Within DFT-PBEsol, thallium(I) orthophosphate (Tl3PO4) [P63, hexagonal] is found to have a cell volume V (Z = 2) of 308.2 Å³.
Within DFT-r2SCAN, La4OsI4 [C2/c] is found to have a unit cell volume (36 atoms) of 1394 Å³.
Within optB88-vdW, platinum(IV) sulfide (PtS2) [P-3m1, trigonal] (remark: doubtful: it relaxed to a cell whose proportions differ from the given one's by over 8%) is found to have a unit-cell volume of 56.67 Å³, a number of atoms in the cell of 3 and a volume per atom of 18.89 Å³.
Ti3SiO8 [R-3] was studied in SevenNet-0 (machine-learned potential), where its unit cell volume (hexagonal axes) equals 327.2 Å³, its number of formula units Z equals 3 and its volume per atom equals 9.089 Å³.
La5Os2O12 [C2/m] was studied in DFT-r2SCAN, where its unit cell volume equals 576.5 Å³ and its number of formula units Z equals 2.
Within EAM (force field), Ti4Ni [I4/m] is found to have a conventional cell volume of 163.5 Å³ and a number of atoms in the cell of 10.
Within DFT-r2SCAN, ZnAlPSe [R3m, rhombohedral] is found to have a unit-cell volume (hexagonal axes, 12 atoms) of 257.9 Å³ and a volume per atom of 21.49 Å³.
Within DFT-PBEsol, In2Ga2N3As [P3m1] is found to have a volume of the conventional unit cell of 128.0 Å³ and a number of atoms in the cell of 8.
Co3Ni2Ag [P-6m2, hexagonal] was studied in PET-OMat-S (machine-learned potential), where its cell volume V (Z = 1) equals 72.26 Å³ and its volume per atom equals 12.04 Å³.
TaBGe2 [R3m, rhombohedral] was studied in PET-OMat-S (machine-learned potential), where its unit-cell volume (hexagonal axes) equals 195.4 Å³, its number of atoms in the cell equals 12 and its volume per atom equals 16.28 Å³.
Within PET-OMAD-S (machine-learned potential), InGa3P3Sb [Cm, monoclinic] is found to have a unit cell volume of 374.3 Å³ and a number of atoms in the cell of 16.
TiTaO4 [I41md, tetragonal] was studied in SevenNet-l3i5 (machine-learned potential), where its unit-cell volume equals 276.6 Å³ and its number of atoms in the cell equals 24.